Simulation summary

When hafnium zirconium nitride (Hf₆Zr₂N) [Fm3̄m] is calculated with r2SCAN, the energy above hull (E_hull) is 97 meV per atom, the cohesive energy per atom is 6.42 eV per atom, the DOS at EF is 0.95 per eV per atom, the bare Sommerfeld coefficient is 20.25 mJ/(mol K²), the mass per unit volume is 11.51 g/cc and the ΔEf with SOC is -0.387 eV per atom. Experiment gives VN (Fm-3m) a cohesive energy of 6.395 eV per atom (NaCl type), a Sommerfeld coefficient of 8.6 mJ/(mol K²) (B1, low-temperature specific heat) and a density of 6.1 g/cm³ (300 K). When rock-salt vanadium nitride (VN) is calculated with r2SCAN, the energy above hull (E_hull) is 132 meV per atom, the cohesive energy per atom is 5.95 eV per atom, the DOS at EF is 0.80 per eV per atom, the bare Sommerfeld coefficient is 3.78 mJ/(mol K²) and the mass per unit volume is 6.05 g/cc.